Computed values

With r²SCAN+U, we obtain for Ni₅O₈ (C2/c) a unit cell volume of 524.7 Å³ and a number of formula units Z of 4. With r²SCAN+rVV10, we obtain for MoAl₂Se₄ (P1) a unit cell volume (Z = 6) of 972.7 Å³. With r²SCAN+rVV10, we obtain for AgRuLa₃ (Pnma) a unit cell volume (20 atoms) of 573.2 Å³. With DFT (PBEsol), we obtain for Al₂Au₂MgBa (P3̄m1) a unit cell volume of 135.8 Å³ and a number of atoms in the cell of 6. With PET-MAD-S 1.6 (machine-learned potential), we obtain for CsMgTlF4 (I4mm) a unit cell volume (14 atoms) of 247.6 Å³ and a volume per atom of 17.69 Å³. Calculations on Zn₄W₃Nb₃ (Amm2) with DFT (PBE) yield a unit cell volume of 315.3 Å³ and a number of formula units Z of 2. Calculations on Ta₄W (C2/m) with MACE-MPA-0 (machine-learned potential) yield a unit cell volume of 177.4 Å³, a number of atoms in the cell of 10 and a volume per atom of 17.74 Å³. With DFT (r2SCAN), we obtain for EuYGe2O7 (C2) a unit cell volume of 316.4 Å³ and a number of formula units Z of 2. Calculations on ZnBiLaO₄ (P2₁/c) with r²SCAN+rVV10 yield a unit cell volume of 426.2 Å³ and a number of atoms in the cell of 28. With PET-OMat-S (machine-learned potential), we obtain for MoCr2Pb6 (C222) (remark: not the ground state) a unit cell volume of 445.4 Å³ and a number of atoms in the cell of 18. Calculations on delta-Al₃Pd₂ with DFT (r2SCAN) yield a unit cell volume (Z = 1) of 79.45 Å³. Calculations on monoclinic TiO with GFN1-xTB (tight binding) (remark: doubtful: it relaxed to a cell whose proportions differ from the given one's by over 8%) yield a unit cell volume of 215.8 Å³ and a number of formula units Z of 10. With DFT (PBEsol), we obtain for GaIn₂As₃ (Imm2) a unit cell volume (12 atoms) of 315.5 Å³ and a volume per atom of 26.29 Å³. With PET-OMat-S (machine-learned potential), we obtain for CuNi₂Co₃ (P3m1) a unit cell volume of 65.82 Å³, a number of atoms in the cell of 6 and a volume per atom of 10.97 Å³. With hybrid DFT (HSE06), we obtain for HfTaGa (Fmmm) a unit cell volume (Z = 8) of 434.1 Å³ and a volume per atom of 18.09 Å³. Calculations on ordered Ga₀.₄Al₀.₆P (R3m) with DFT (LDA) yield a unit cell volume (hexagonal axes) of 598.6 Å³ and a number of atoms in the cell of 30. Calculations on MoTa₂Zr (P4/mmm) with vdW-DF3-opt1 yield a unit cell volume (4 atoms) of 72.35 Å³. With PET-MAD-S 1.6 (machine-learned potential), we obtain for HfSiC2 (Pm) a unit cell volume of 248.0 Å³ and a number of formula units Z of 5. Calculations on ThS₂ (P4/nmm) with DFT (r2SCAN) yield a unit cell volume of 138.5 Å³ and a number of formula units Z of 2. With DFT (LDA), we obtain for AlSb a unit cell volume of 227.3 Å³ and a number of atoms in the cell of 8. With OFR2, we obtain for SnTa₅ (Cmmm) a unit cell volume (Z = 2) of 218.3 Å³. Calculations on HgNaCsSe₂ (I4̄m2) with DFT (PBEsol) yield a unit cell volume of 295.8 Å³ and a number of atoms in the cell of 10. With DFT (r2SCAN), we obtain for Rb2SnI6 (P21/c) a unit cell volume (18 atoms) of 799.8 Å³. Calculations on ordered W₀.₆Mo₀.₄ (Fmmm) with DFT (PBE) yield a unit cell volume of 320.0 Å³ and a number of atoms in the cell of 20. With PET-OMat-S+D3(BJ) (machine-learned potential), we obtain for BiCuCl₄ (C2/m) a unit cell volume (Z = 2) of 302.4 Å³. With hybrid DFT (HSE06), we obtain for BeLaB₃O₇ (Pc) a unit cell volume of 202.6 Å³ and a number of atoms in the cell of 24. With DFT (r2SCAN), we obtain for GaCuCa (Imm2) a unit cell volume of 233.3 Å³ and a number of atoms in the cell of 12. With r²SCAN+rVV10, we obtain for AuPdLaBa (Pmmn) a unit cell volume (Z = 2) of 230.1 Å³ and a volume per atom of 28.76 Å³. With vdW-DF, we obtain for Hf₂ZrS₂Se₄ (P3m1) a unit cell volume of 240.5 Å³ and a number of atoms in the cell of 9. Calculations on Si5O(PO4)6 (R-3) with r²SCAN+rVV10 yield a unit cell volume (hexagonal axes, 108 atoms) of 1281 Å³ and a volume per atom of 11.86 Å³. With EAM (force field), we obtain for Au₇Ni (Fm3̄m) a unit cell volume of 522.2 Å³ and a number of atoms in the cell of 32. With DFT (r2SCAN), we obtain for Ba₄Sb₆Te₉S₄ (C2/m) a unit cell volume of 1678 Å³ and a number of atoms in the cell of 46.